First-principles data

Ca2MgF6 (P42/mnm) by r2SCAN => lattice vibrational entropy at 50 K 14.4 J/(mol K), lattice vibrational entropy at 100 K 54.0 J/(mol K), lattice vibrational entropy at 200 K 142.2 J/(mol K), lattice vibrational entropy at 298 K 213.3 J/(mol K), lattice vibrational entropy at 600 K 357.3 J/(mol K), lattice vibrational entropy at 1000 K 468.9 J/(mol K)
orthorhombic SrTa2O6 (Pnma, orthorhombic) by r2SCAN => lattice vibrational entropy at 50 K 13.5 J/(mol K), lattice vibrational entropy at 100 K 47.7 J/(mol K), lattice vibrational entropy at 200 K 121.5 J/(mol K), lattice vibrational entropy at 298 K 183.6 J/(mol K), lattice vibrational entropy at 600 K 318.6 J/(mol K), lattice vibrational entropy at 1000 K 427.5 J/(mol K)
cubic ordered Cu3Ta0.5Nb0.5Se4 (F-43m, cubic) by r2SCAN => lattice vibrational entropy at 50 K 37.6 J/(mol K), lattice vibrational entropy at 100 K 107.2 J/(mol K), lattice vibrational entropy at 200 K 216.0 J/(mol K), lattice vibrational entropy at 298 K 289.6 J/(mol K), lattice vibrational entropy at 600 K 424.8 J/(mol K), lattice vibrational entropy at 1000 K 526.4 J/(mol K)
triclinic BaSb2F12 (P-1, triclinic) by r2SCAN+rVV10 => lattice vibrational entropy at 50 K 45 J/(mol K), lattice vibrational entropy at 100 K 128 J/(mol K), lattice vibrational entropy at 200 K 273 J/(mol K), lattice vibrational entropy at 298 K 386 J/(mol K), lattice vibrational entropy at 600 K 618 J/(mol K), lattice vibrational entropy at 1000 K 802 J/(mol K)
monoclinic NdP5 (P21/m, monoclinic) by r2SCAN => lattice vibrational entropy at 50 K 13.2 J/(mol K), lattice vibrational entropy at 100 K 44.4 J/(mol K), lattice vibrational entropy at 200 K 105.0 J/(mol K), lattice vibrational entropy at 298 K 152.4 J/(mol K), lattice vibrational entropy at 600 K 247.8 J/(mol K), lattice vibrational entropy at 1000 K 322.2 J/(mol K)
SrAu2Al2 (P4/nmm) by r2SCAN => lattice vibrational entropy at 50 K 33.5 J/(mol K), lattice vibrational entropy at 100 K 81.0 J/(mol K), lattice vibrational entropy at 200 K 150.0 J/(mol K), lattice vibrational entropy at 298 K 196.0 J/(mol K), lattice vibrational entropy at 600 K 281.0 J/(mol K), lattice vibrational entropy at 1000 K 344.0 J/(mol K)
trigonal SrNiCoF6 (P-31c, trigonal) by r2SCAN+U => lattice vibrational entropy at 50 K 19.8 J/(mol K), lattice vibrational entropy at 100 K 66.6 J/(mol K), lattice vibrational entropy at 200 K 159.3 J/(mol K), lattice vibrational entropy at 298 K 232.2 J/(mol K), lattice vibrational entropy at 600 K 378.0 J/(mol K), lattice vibrational entropy at 1000 K 489.6 J/(mol K)
beta-Si3N4 (P63/m, hexagonal) by r2SCAN => lattice vibrational entropy at 50 K 0.7 J/(mol K), lattice vibrational entropy at 100 K 6.3 J/(mol K), lattice vibrational entropy at 200 K 30.8 J/(mol K), lattice vibrational entropy at 298 K 60.2 J/(mol K), lattice vibrational entropy at 600 K 143.5 J/(mol K), lattice vibrational entropy at 1000 K 221.2 J/(mol K) [measured: Si3N4 (phase not stated): standard entropy 64.2 J/(mol K) (298.15 K)]
monoclinic ZrTeSeS (P21/m, monoclinic) by r2SCAN+rVV10 => lattice vibrational entropy at 50 K 17.2 J/(mol K), lattice vibrational entropy at 100 K 50.0 J/(mol K), lattice vibrational entropy at 200 K 102.8 J/(mol K), lattice vibrational entropy at 298 K 139.2 J/(mol K), lattice vibrational entropy at 600 K 206.4 J/(mol K), lattice vibrational entropy at 1000 K 257.2 J/(mol K)
Cu2Ga2TeS3 (C2) by r2SCAN => lattice vibrational entropy at 50 K 30.4 J/(mol K), lattice vibrational entropy at 100 K 89.6 J/(mol K), lattice vibrational entropy at 200 K 188.8 J/(mol K), lattice vibrational entropy at 298 K 258.4 J/(mol K), lattice vibrational entropy at 600 K 392.0 J/(mol K), lattice vibrational entropy at 1000 K 492.8 J/(mol K)
rhombohedral LaBiO3 (R3c, rhombohedral) by r2SCAN => lattice vibrational entropy at 50 K 19.5 J/(mol K), lattice vibrational entropy at 100 K 49.5 J/(mol K), lattice vibrational entropy at 200 K 103.0 J/(mol K), lattice vibrational entropy at 298 K 143.5 J/(mol K), lattice vibrational entropy at 600 K 224.0 J/(mol K), lattice vibrational entropy at 1000 K 286.0 J/(mol K)
rhombohedral Li16Nb2ON8 (R-3, rhombohedral) by r2SCAN => lattice vibrational entropy at 50 K 8 J/(mol K), lattice vibrational entropy at 100 K 51 J/(mol K), lattice vibrational entropy at 200 K 205 J/(mol K), lattice vibrational entropy at 298 K 370 J/(mol K), lattice vibrational entropy at 600 K 759 J/(mol K), lattice vibrational entropy at 1000 K 1083 J/(mol K)
hexagonal NaNbSeS (P63mc, hexagonal) by r2SCAN => lattice vibrational entropy at 50 K 6.4 J/(mol K), lattice vibrational entropy at 100 K 28.8 J/(mol K), lattice vibrational entropy at 200 K 75.6 J/(mol K), lattice vibrational entropy at 298 K 110.0 J/(mol K), lattice vibrational entropy at 600 K 176.4 J/(mol K), lattice vibrational entropy at 1000 K 226.4 J/(mol K)
InCrF6 (R-3) by r2SCAN+U => lattice vibrational entropy at 50 K 12.8 J/(mol K), lattice vibrational entropy at 100 K 48.8 J/(mol K), lattice vibrational entropy at 200 K 122.4 J/(mol K), lattice vibrational entropy at 298 K 182.4 J/(mol K), lattice vibrational entropy at 600 K 307.2 J/(mol K), lattice vibrational entropy at 1000 K 405.6 J/(mol K)
orthorhombic K2CdPb (Cmcm, orthorhombic) by r2SCAN => lattice vibrational entropy at 50 K 52.0 J/(mol K), lattice vibrational entropy at 100 K 107.6 J/(mol K), lattice vibrational entropy at 200 K 172.4 J/(mol K), lattice vibrational entropy at 298 K 211.6 J/(mol K), lattice vibrational entropy at 600 K 280.8 J/(mol K), lattice vibrational entropy at 1000 K 331.6 J/(mol K)
cubic Na6O(SO4)2 (Fm-3m, cubic) by r2SCAN => lattice vibrational entropy at 50 K 24 J/(mol K), lattice vibrational entropy at 100 K 97 J/(mol K), lattice vibrational entropy at 200 K 243 J/(mol K), lattice vibrational entropy at 298 K 357 J/(mol K), lattice vibrational entropy at 600 K 600 J/(mol K), lattice vibrational entropy at 1000 K 801 J/(mol K)
monoclinic AgCu2PdF8 (C2/m, monoclinic) by r2SCAN => lattice vibrational entropy at 50 K 35 J/(mol K), lattice vibrational entropy at 100 K 106 J/(mol K), lattice vibrational entropy at 200 K 239 J/(mol K), lattice vibrational entropy at 298 K 337 J/(mol K), lattice vibrational entropy at 600 K 533 J/(mol K), lattice vibrational entropy at 1000 K 683 J/(mol K)
rhombohedral Mg2Al3TiS8 (R-3m, rhombohedral) by r2SCAN => lattice vibrational entropy at 50 K 15 J/(mol K), lattice vibrational entropy at 100 K 74 J/(mol K), lattice vibrational entropy at 200 K 216 J/(mol K), lattice vibrational entropy at 298 K 329 J/(mol K), lattice vibrational entropy at 600 K 554 J/(mol K), lattice vibrational entropy at 1000 K 729 J/(mol K)
monoclinic AlWO4 (P21/c, monoclinic) by r2SCAN+U => lattice vibrational entropy at 50 K 3.6 J/(mol K), lattice vibrational entropy at 100 K 16.8 J/(mol K), lattice vibrational entropy at 200 K 53.4 J/(mol K), lattice vibrational entropy at 298 K 90.0 J/(mol K), lattice vibrational entropy at 600 K 175.2 J/(mol K), lattice vibrational entropy at 1000 K 247.2 J/(mol K)
orthorhombic Sc2InIrO8 (Cmmm, orthorhombic) by r2SCAN => lattice vibrational entropy at 50 K 13 J/(mol K), lattice vibrational entropy at 100 K 53 J/(mol K), lattice vibrational entropy at 200 K 145 J/(mol K), lattice vibrational entropy at 298 K 227 J/(mol K), lattice vibrational entropy at 600 K 407 J/(mol K), lattice vibrational entropy at 1000 K 553 J/(mol K)
VFe (Pm-3m) by r2SCAN => lattice vibrational entropy at 50 K 2.0 J/(mol K), lattice vibrational entropy at 100 K 12.6 J/(mol K), lattice vibrational entropy at 200 K 36.2 J/(mol K), lattice vibrational entropy at 298 K 53.6 J/(mol K), lattice vibrational entropy at 600 K 87.0 J/(mol K), lattice vibrational entropy at 1000 K 112.0 J/(mol K)
tetragonal ScAu4 (I4/m, tetragonal) by r2SCAN => lattice vibrational entropy at 50 K 38.5 J/(mol K), lattice vibrational entropy at 100 K 96.0 J/(mol K), lattice vibrational entropy at 200 K 172.0 J/(mol K), lattice vibrational entropy at 298 K 219.5 J/(mol K), lattice vibrational entropy at 600 K 305.5 J/(mol K), lattice vibrational entropy at 1000 K 369.0 J/(mol K)
monoclinic K2ThSeS2 (C2/m, monoclinic) by r2SCAN+rVV10 => lattice vibrational entropy at 50 K 29.4 J/(mol K), lattice vibrational entropy at 100 K 84.0 J/(mol K), lattice vibrational entropy at 200 K 168.0 J/(mol K), lattice vibrational entropy at 298 K 223.8 J/(mol K), lattice vibrational entropy at 600 K 325.8 J/(mol K), lattice vibrational entropy at 1000 K 401.4 J/(mol K)
monoclinic In2Ti2O7 (C2/m, monoclinic) by r2SCAN => lattice vibrational entropy at 50 K 14 J/(mol K), lattice vibrational entropy at 100 K 55 J/(mol K), lattice vibrational entropy at 200 K 143 J/(mol K), lattice vibrational entropy at 298 K 219 J/(mol K), lattice vibrational entropy at 600 K 382 J/(mol K), lattice vibrational entropy at 1000 K 515 J/(mol K)